With r2SCAN+rVV10 shifted to the HSE06 gap, we obtain for orthorhombic CuKLa2Se4 (No. 63) a long-wavelength refractive index of 2.47, an optical permittivity ε_opt of 6.09, a refractive index at 589 nm of 2.69, a long-wavelength birefringence of 0.123, a refractive-index anisotropy at 589 nm of 0.158 and an absorption threshold for vertical transitions at α = 1 μm⁻¹ of 2.31 eV.
Calculations on cubic Al2NRhTi3 (No. 227) with r2SCAN meta-GGA yield a Ti–N nearest-neighbor distance of 2.13 Å and a Rh–Al nearest-neighbor distance of 2.49 Å.
Calculations on tetragonal Ca2S2Se2Zr (No. 139) (at 1 GPa) with r2SCAN meta-GGA yield a mean atomic volume of 25.6 Å³/atom.
Calculations on monoclinic AuBaN (No. 12) with r2SCAN+rVV10 yield a mean atomic volume of 23.8 Å³/atom.
Calculations on monoclinic Ba3S7Sb2 (No. 15) (at 300 kelvin) with r2SCAN+rVV10 yield an a-axis lattice thermal conductivity of 1.1 W/(m K), a κph ∥ b of 1.1 W/(m K) and a lattice thermal conductivity along [001] of 1.1 W/(m K).
With r2SCAN meta-GGA, we obtain for rhombohedral Al2O6Sr3 (No. 148) a magnetic moment of 0.00 μB/atom.
With r2SCAN meta-GGA, we obtain for monoclinic Ca3Pt7Si4 (No. 12) a Pt–Si nearest-neighbor distance of 2.40 Å, a Ca–Pt nearest-neighbor distance of 2.90 Å and a Ca–Si nearest-neighbor distance of 2.96 Å.
Calculations on monoclinic GeRbSbTe3 (No. 11) with r2SCAN+rVV10 yield a Ge–Te nearest-neighbor distance of 2.68 Å, a Sb–Te nearest-neighbor distance of 2.97 Å and a Rb–Ge nearest-neighbor distance of 3.64 Å.
With r2SCAN meta-GGA, we obtain for a (11-24) slab of hexagonal AlTi2 (No. 194) a specific surface energy of 2.16 J m⁻².
Calculations on a native rubidium interstitial in cubic F6PdRb2 (No. 225) with r2SCAN with HSE06 band edges (remark: further charges may be stable) yield a number of unpaired electrons (q = +1) of 0.00 and a number of unpaired electrons (q = 0) of 1.
Calculations on tetragonal FK2O10ScSi4 (No. 87) with r2SCAN meta-GGA yield a mean atoms-in-molecules (AIM) charge on K of 0.88 e, a mean atoms-in-molecules (AIM) charge on Sc of 2.23 e, a mean atoms-in-molecules (AIM) charge on Si of 3.34 e, a mean atoms-in-molecules (AIM) charge on O of -1.66 e and a mean atoms-in-molecules (AIM) charge on F of -0.80 e.
Calculations on the tetragonal Ag2BaGeS4(100)/cubic Ge(111) interface with r2SCAN+rVV10 with HSE06 band edges yield a valence-band offset (film minus the substrate) of -0.825 eV and a conduction-band offset (film minus the substrate) of 0.130 eV.
With r2SCAN+rVV10, we obtain for rhombohedral Ga4HgSb4Te (No. 160) an equilibrium morphology flatness of 1.
Calculations on tsumoite (BiTe) with r2SCAN+rVV10 yield an ε2 at 0.5 eV excluding the intraband (Drude) term of 19, an ε2 at 0.75 eV excluding the intraband (Drude) term of 17, an ε2 at 1 eV excluding the intraband (Drude) term of 20, an ε2 at 1.25 eV excluding the intraband (Drude) term of 24, an ε2 at 1.5 eV excluding the intraband (Drude) term of 31 and an ε2 at 2 eV excluding the intraband (Drude) term of 54.
Calculations on tetragonal ZnSnP2(100)/tetragonal ZnSiAs2(100), coincidence cell 3 with r2SCAN+rVV10 yield a work of separation of 2.32 J m⁻² and a minimum film–substrate interatomic distance of 2.26 Å.
With r2SCAN+rVV10, we obtain for C10H10N8 (P21/c) a formation energy relative to the convex hull of 222 meV per atom, a cohesive energy of 4.93 eV atom⁻¹ and a density ρ of 1.57 g/cm3.
Calculations on tetragonal AuPt5Si (No. 123) with r2SCAN meta-GGA yield an ε2 at 3 eV excluding the intraband (Drude) term of 10 and an ε2 at 5 eV excluding the intraband (Drude) term of 6.4.
With r2SCAN meta-GGA, we obtain for zircon-type O4PSc (No. 141) a hole Fröhlich parameter αh of 4.37, a polaron binding energy for holes of 383 meV and a mean longitudinal optical phonon energy of 81 meV.
With r2SCAN meta-GGA, we obtain for rhombohedral BaO2Zn (No. 166) a modulus of rigidity of 12.4 GPa, a tensile modulus of 34.5 GPa, a Poisson's ratio (μ) of 0.39, a density ρ of 4.39 g/cm3, a bulk modulus of 50.1 GPa and a universal elastic anisotropy (AU) of 4.2.
With GGA-PBEsol, we obtain for CoFe7 (Fm-3m) (remark: doubtful) a magnetic moment of 0.39 μB/atom.
With r2SCAN meta-GGA, we obtain for tetragonal Fe4Ni15Sn (No. 123) a N(EF) with SOC of 0.58 per eV per atom.
With r2SCAN+rVV10, we obtain for monoclinic Ge2Na4PbTe6 (No. 5) a heat of formation of -0.68 eV atom⁻¹.
Calculations on LaTe2 (Pma2) with r2SCAN+rVV10 yield a volume-normalized absorption cross section of a small nanosphere in water (400–700 nm) of 12 μm²/μm³ and a volume-normalized absorption cross section of a small nanosphere in water (700–1350 nm) of 5.8 μm²/μm³.
With r2SCAN meta-GGA, we obtain for hexagonal Al3La3RuSn2 (No. 189) a N(EF) with SOC of 0.43 per eV per atom.